Task: estimate the r2SCAN+rVV10, averaged at 300 K result for SrY2S4 in Pnma.
Answer: mean hole mass 0.97 mₑ